r2SCAN meta-GGA predicts that AlGaSbAs (Cmmm) has a unit cell volume of 437.0 Å³ and a number of formula units Z of 4.
SevenNet-0 (machine-learned potential) predicts that CsRbSnBrCl3I2 (C2) has a cell volume V (18 atoms) of 717.3 Å³ and a volume per atom of 39.85 Å³.
DFT (PBE) gives BeMn(OH)4 (P21) a unit cell volume (20 atoms) of 190.8 Å³.
DFT (PBE) gives AlGa2Sc2N5 (No. 107) a unit cell volume (20 atoms) of 206.6 Å³.